According to HSE06, aluminum at the zinc position in Cu2ZnGeTe3S [Cm, no. 8] has a transition level above valence band (+1/0) of 0.46 eV and a transition level below conduction band (+1/0) of 0.02 eV. According to r2SCAN, Ca2Cu7Al12 [P-3, no. 147] has a states at the Fermi level of 0.30 per eV per atom. According to r2SCAN, LaRhAl6 [P4/mmm, no. 123] has a colour CIELAB (L*) of 79, a colour CIELAB (a*) of 1, a colour CIELAB (b*) of 1 and a colour CIELAB (C*) of 1. At the r2SCAN+rVV10 level, CuIn2Se4 [I-4, no. 82] shows a formation energy of -0.50 eV/atom. According to r2SCAN, Ti3Rh4Al8 [Fm-3m, no. 225] has a field gradient Vzz (Ti) of 2.63 ×10²¹ V/m², a field gradient's asymmetry (Ti) of 0.00, a quadrupole coupling size (Ti) of 15.7 MHz and a highest NQR line (Ti) of 3.36 MHz. According to r2SCAN, V2RuN [R3m, no. 160] has a unscreened plasma energy of free electrons of 4.05 eV, a least unscreened plasma energy over polarisations of 3.61 eV, a lowest plasmon of 12.23 eV, a plasmonic quality −ε1/ε2 at 633 nm of 0.14, a sunlight absorbed by an opaque piece of 33 % and a daylight through a 10 nm film of 8 %. At the HSE06+SOC level, electrons in Ba2CaSnS4 [P2/m] shows a Seebeck coefficient at 600 K (doping 1e+18 per cm³) of -597 μV/K, a Seebeck coefficient at 600 K (doping 1e+19 per cm³) of -400 μV/K, a Seebeck coefficient at 600 K (doping 1e+20 per cm³) of -212 μV/K and a Seebeck coefficient at 600 K (doping 1e+21 per cm³) of -75 μV/K. At the r2SCAN+rVV10 level, Tl2In2SnCl6 [C2/m, no. 12] shows a hole mass (along b) of 0.84 m_e, a hole mass (at 18° from a) of 0.98 m_e and a hole mass (at 18° from the normal to the ab plane) of 12 m_e. At the r2SCAN level, LiGa(SeO3)2 [I-42d, no. 122] (at 300 K) shows a cubic forces at classical thermal displacements percent of harmonic of 16, a four phonon percent of heat carrying phonons scattering of 15 and a tunnelling percent of conductivity of 14. At the r2SCAN+U shifted to the HSE06 gap level, wolframite-type MnReO4 shows a calculated onset above band gap of 0.11 eV, an onset of direct absorption at 10 per μm of 1.78 eV, a direct absorption at 589 nm of 23 per μm and an efficiency of an ideal solar cell 0.5 μm thick by direct absorption of 27.7 %. At the r2SCAN level, ReMnIr2 [P4/mmm, no. 123] shows a net magnetic moment of 0.00 μB/atom. According to r2SCAN+SOC, ScTaCo2Sb2 [Pmn21, no. 31] (remark: The undoped crystal's own electrons and holes change the coefficient by 10 μV/K or more up to 10¹⁹ per cm³ at 900 K, and the second set's often at heavier doping and lower temperature too. Those values hang on the gap, and on giving electrons and holes the same relaxation time. HSE06 gives these bands a gap of 1.21 eV) has a undoped conductivity over relaxation time (600 K) of 0.00094 ×10¹⁸ per Ω m s and a undoped conductivity over relaxation time (900 K) of 0.037 ×10¹⁸ per Ω m s.